Simulation summary

r²SCAN gives orthorhombic Hf3Zn11 (space group #71) a cell volume V of 433.7 Å³, a number of atoms in the cell of 28 and a volume per atom of 15.49 Å³. r²SCAN gives monoclinic HfPo7O16 (space group #15) a cell volume V of 1403 Å³, a number of atoms in the cell of 96 and a volume per atom of 14.61 Å³. DFT-LDA gives monoclinic HfTi2N3 (space group #15) a cell volume V (24 atoms) of 237.6 Å³ and a volume per atom of 9.901 Å³. r²SCAN+rVV10 gives monoclinic Ti(NO3)4 (space group #14) a cell volume V (Z = 4) of 828.9 Å³. SevenNet-0 (machine-learned potential) gives trigonal CdGeNAs (space group #156) a cell volume V of 78.94 Å³ and a number of atoms in the cell of 4. HSE predicts that orthorhombic SnZn4S3Se2 (space group #44) has a cell volume V (20 atoms) of 470.3 Å³. DFT-LDA gives rock-salt NaBr (space group #225) a cell volume V (Z = 4) of 197.1 Å³. GGA-PBEsol predicts that orthorhombic InAuO (space group #67) has a cell volume V of 236.4 Å³ and a number of formula units Z of 4. SCAN gives Bi (space group Im-3m) a cell volume V of 60.61 Å³ and a number of atoms in the cell of 2. rigid-ion Morse (force field) predicts that monoclinic BaSr3Mg2Si4O14 (space group #8) has a cell volume V of 711.2 Å³ and a number of atoms in the cell of 48. PET-OMat-S+D3(BJ) (machine-learned potential) gives cubic Hf3N4 (space group #227) a cell volume V of 731.3 Å³ and a number of atoms in the cell of 56. r²SCAN predicts that BaSr3In3 (space group R-3m) has a cell volume V (hexagonal axes, 21 atoms) of 826.8 Å³ and a volume per atom of 39.37 Å³.